Calculated properties

Formula, Symmetry, Case, Method, Remark, Result
BaGaSn3, I4mm, -, DFT (r2SCAN), -, ratio of absorption cross-section to particle volume for a small sphere suspended in water at wavelengths of 400 to 700 nm 11 μm²/μm³; ratio of absorption cross-section to particle volume for a small sphere suspended in water at wavelengths of 700 to 1350 nm 4.0 μm²/μm³
LaYCo8B2, "P6/mmm, hexagonal", -, r²SCAN with spin–orbit coupling, -, spin magnetisation 0.67 T
Mn2Fe5 (2 0 1), "P-1, triclinic", -, DFT (r2SCAN), -, work function 4.46 eV
Y2Pd4CuAs3, "P-4m2, tetragonal", -, DFT (r2SCAN), -, reflectivity for light of wavelength 450 nm 44 %; reflectivity for light of wavelength 550 nm 47 %; reflectivity for light of wavelength 633 nm 51 %; reflectivity for light of wavelength 650 nm 51 %
tetragonal Bi2OS2(001) grown on tetragonal zinc aluminum selenide (100), -, -, r²SCAN+rVV10, -, work of separation 0.20 J m-2; shortest nearest-neighbor distance across the interface 2.35 angstrom; interfacial dipole -0.77 eV
Fe2ScF9, "P-3m1, trigonal", -, r²SCAN+U and HSE06, -, electronic contribution to the dielectric constant 2.26; vibrational part of the static dielectric constant 5.56; RI 1.50; birefringence Δn 0.002; reflectance R (hν < Eg) 0.040; electronic contribution to the polarizability 12.7 Å³ per formula unit
Ga3P2As, "P3m1, trigonal", (0001) in-plane biaxial strain of -2.25%, MS2, -, E(ε) − E(0) 13.81 meV per atom; average in-plane stress (σxx + σyy)/2 (tensile > 0) -4.676 GPa
C12H8Cl2N2O4S, P-1, -, hybrid DFT (HSE06), -, calculated band gap 3.18 eV
indium gallium zinc oxide (InGaZnO4), "P2/m, monoclinic", "Al substitutional on Ga complexed with a F interstitial, ordered alloy", DFT (r2SCAN), Al_Ga–F_i(+1) can rearrange into a lower defect; Al_Ga–F_i can rearrange into a lower defect, (2+/1+) thermodynamic transition level above the valence band edge -0.44 eV; (1+/0) thermodynamic transition level above the valence band edge -0.16 eV
Fe2AlGe, "Pm-3m, cubic", -, DFT (r2SCAN), -, paramagnetic Curie temperature θp -1430 K
SrCrU2N5, "Immm, orthorhombic", -, DFT (r2SCAN), -, calculated smallest valence-to-conduction band separation at the same k-point 0.19 eV; calculated band gap including spin-orbit coupling 0.00 eV
Ca2Rh3PtSi4, "P-4m2, tetragonal", -, DFT (r2SCAN), -, volume per atom 16.7 Å^3/atom
gold(111) on a Mo-terminated molybdenum diboride (0001) substrate, -, -, r²SCAN+rVV10, -, work of separation 4.02 J m-2; wetting angle θ 0 degrees; equilibrium interfacial distance d0 2.19 angstrom
Ni5ZnTe, "P4/mmm, tetragonal", -, DFT (r2SCAN), -, formation energy from the elements -0.06 eV per atom
BaAg2Al, -, "(11-20)-oriented slab, thickness ≈ 11 Å, indices referred to the ordered cell", BLYP, -, work function 2.49 eV
Co2As2TeSe, "P21, monoclinic", -, r²SCAN+rVV10, -, formation energy from the elements -0.28 eV per atom